{"compound": "hexagonal AuIn4La12Ni", "space_group": "P-62m", "method": "r2SCAN+rVV10", "cell volume (18 atoms) [Å³]": 557.6, "volume per atom [Å³]": 30.98}
{"compound": "orthorhombic BCY", "space_group": "Cmcm", "method": "rev-vdW-DF2", "unit cell volume (12 atoms) [Å³]": 153.7, "volume per atom [Å³]": 12.81}
{"compound": "fluorite-type Ga2Pt", "method": "r2SCAN meta-GGA", "unit-cell volume [Å³]": 209.0, "number of formula units Z": 4}
{"compound": "cubic Ga12PtSc4", "space_group": "Im-3m", "method": "r2SCAN meta-GGA", "unit cell volume [Å³]": 578.7, "number of formula units Z": 2}
{"compound": "tetragonal Co3Ir4Ru", "space_group": "P4/mmm", "method": "r2SCAN meta-GGA", "conventional cell volume [Å³]": 104.3, "number of formula units Z": 1, "volume per atom [Å³]": 13.04}
{"compound": "tetragonal NbO3Sr", "space_group": "P4/mbm", "method": "GGA-PBEsol", "conventional cell volume [Å³]": 128.9, "number of atoms in the cell": 10}
{"compound": "orthorhombic O4RuW", "space_group": "Cmmm", "method": "GGA-PBE", "unit cell volume (Z = 2) [Å³]": 133.3}
{"compound": "B1 calcium polonide", "method": "r2SCAN+rVV10", "unit cell volume [Å³]": 274.7, "number of formula units Z": 4}
{"compound": "HfTiMn2Al2", "space_group": "Imm2", "method": "r2SCAN meta-GGA", "unit cell volume [Å³]": 192.0, "number of formula units Z": 2}
{"compound": "tetragonal Al5NiRh4", "space_group": "P4/mmm", "method": "HSE06 hybrid DFT", "unit cell volume [Å³]": 128.3, "number of formula units Z": 1, "volume per atom [Å³]": 12.83}
{"compound": "tetragonal I6Li2Pd", "space_group": "I4/mmm", "method": "GGA-PBEsol", "volume of the conventional unit cell [Å³]": 603.3, "number of atoms in the cell": 18, "volume per atom [Å³]": 33.51}
{"compound": "hexagonal lanthanum heptatantalate", "space_group": "P-6c2", "method": "r2SCAN meta-GGA", "volume of the unit cell (Z = 2) [Å³]": 676.1, "volume per atom [Å³]": 12.52}
{"compound": "orthorhombic Se3Sn4Te", "space_group": "Cmmm", "method": "r2SCAN meta-GGA", "unit cell volume [Å³]": 454.9, "number of formula units Z": 2}
{"compound": "orthorhombic Cu5IrTi2", "space_group": "C222", "method": "GGA-PBEsol", "unit cell volume [Å³]": 204.7, "number of atoms in the cell": 16}
{"compound": "tetragonal NbRuTaV", "space_group": "P4mm", "method": "optB88-vdW", "volume of the conventional unit cell [Å³]": 63.55, "number of formula units Z": 1, "volume per atom [Å³]": 15.89}
{"compound": "orthorhombic Pb6S2SeTe3", "space_group": "Pmmm", "method": "PET-OMat-S (machine-learned potential)", "volume of the unit cell (12 atoms) [Å³]": 381.7}
{"compound": "rhombohedral CrO3V", "space_group": "R3c", "method": "PBE+U", "volume of the conventional unit cell (hexagonal axes, 30 atoms) [Å³]": 314.7, "volume per atom [Å³]": 10.49}
{"compound": "rhombohedral CN4Nb5", "space_group": "R-3m", "method": "GGA-PBE", "unit cell volume (hexagonal axes) [Å³]": 327.4, "number of atoms in the cell": 30}
{"compound": "Ca3FeCu2O6", "space_group": "C2/m", "method": "AM05", "cell volume [Å³]": 281.9, "number of atoms in the cell": 24}
{"compound": "tetragonal lithium nickel oxide", "space_group": "P4/mmm", "method": "LDA+U", "volume of the unit cell (Z = 1) [Å³]": 29.61, "volume per atom [Å³]": 7.403}
{"compound": "tetragonal Pd2S3Zn", "space_group": "I-4m2", "method": "r2SCAN meta-GGA", "unit cell volume [Å³]": 230.5, "number of atoms in the cell": 12, "volume per atom [Å³]": 19.21}
{"compound": "monoclinic Cu5Ni", "space_group": "C2/m", "method": "r2SCAN meta-GGA", "cell volume V (Z = 2) [Å³]": 135.1, "volume per atom [Å³]": 11.26}
{"compound": "orthorhombic BaMg5Pt2", "space_group": "Immm", "method": "r2SCAN meta-GGA", "conventional cell volume [Å³]": 376.8, "number of formula units Z": 2, "volume per atom [Å³]": 23.55}
{"compound": "cubic NaPt4Tm", "space_group": "F-43m", "method": "r2SCAN meta-GGA", "unit-cell volume (Z = 4) [Å³]": 427.9}
{"compound": "cubic In3O3Y", "space_group": "I4132", "method": "r2SCAN meta-GGA", "conventional cell volume [Å³]": 1021, "number of formula units Z": 8}
{"compound": "orthorhombic barium hypophosphite", "space_group": "Ccce", "method": "r2SCAN+rVV10", "volume of the conventional unit cell (Z = 4) [Å³]": 577.3}
{"compound": "AsGa2N3", "space_group": "Imm2", "method": "GGA-PBEsol", "volume of the unit cell [Å³]": 151.1, "number of formula units Z": 2}
{"compound": "orthorhombic BiGa2In2P3", "space_group": "Cmm2", "method": "DFT-LDA", "unit cell volume (Z = 2) [Å³]": 394.9}
{"compound": "Cu2CdSiS4", "space_group": "Pmn21", "method": "r2SCAN0", "cell volume [Å³]": 307.8, "number of atoms in the cell": 16}
{"compound": "trigonal LaO6PdSb", "space_group": "P312", "method": "r2SCAN meta-GGA", "volume of the unit cell [Å³]": 124.2, "number of atoms in the cell": 9}
{"compound": "trigonal Ga6S3Se2Te", "space_group": "P3m1", "method": "HSE06+D3", "unit cell volume [Å³]": 293.4, "number of atoms in the cell": 12}
{"compound": "tetragonal Br2Cl4CsNbRb", "space_group": "I-4m2", "method": "GGA-PBEsol", "unit cell volume [Å³]": 538.7, "number of atoms in the cell": 18}